Calculated properties

crystal; symmetry; theory; remark; result
trigonal SrPdPtO6; P312; r²SCAN; -; "unit-cell volume 126.0 Å³; number of atoms in the cell 9"
trigonal Ba2SiVS6; P-3m1; GGA-PBE; -; "unit cell volume 227.2 Å³; number of formula units Z 1"
rhombohedral Sr4Ti3Nb2O15; R-3m; r²SCAN; -; "volume of the conventional unit cell (hexagonal axes) 909.4 Å³; number of atoms in the cell 72; volume per atom 12.63 Å³"
rhombohedral LaGaO3; R-3c; r²SCAN; -; "cell volume V (hexagonal axes, Z = 6) 353.7 Å³; volume per atom 11.79 Å³"
hexagonal CuIn; P6/mmm; r²SCAN; -; "volume of the unit cell 110.2 Å³; number of formula units Z 3"
monoclinic TbPrNi2Zn; C2/m; GGA-PBE; -; volume of the unit cell (20 atoms) 404.4 Å³
trigonal Ni2PCl; P3m1; GGA-PBEsol; -; "unit cell volume 58.79 Å³; number of formula units Z 1"
SnAs4S7; Cm; PET-MAD-S 1.6 (machine-learned potential); doubtful: it relaxed to a cell whose proportions differ from the given one's by over 8%; unit cell volume (24 atoms) 603.3 Å³
trigonal SrCd2Sb2; P-3m1; PET-OMat-S (machine-learned potential); -; cell volume (5 atoms) 157.6 Å³
Fr5CuO2Se; P4/mmm; optPBE-vdW; -; "unit cell volume 356.6 Å³; number of atoms in the cell 9"
rhombohedral Po3P2; R-3m; DFT-LDA; -; "volume of the unit cell (hexagonal axes, 15 atoms) 404.8 Å³; volume per atom 26.99 Å³"
rhombohedral Cs2RbAg3Sb2; R-3m; r²SCAN; -; "conventional cell volume (hexagonal axes, 24 atoms) 889.0 Å³; volume per atom 37.04 Å³"